DFT results

We ran r2SCAN meta-GGA on TiAg2 in P6/mmm and found that its energy above the ground-state hull is 151 meV atom⁻¹, its cohesive energy per atom is 3.36 eV atom⁻¹, its DOS(EF) is 0.76 per eV per atom, its γ_band is 5.34 mJ/(mol K²) and its density is 8.62 g cm⁻³.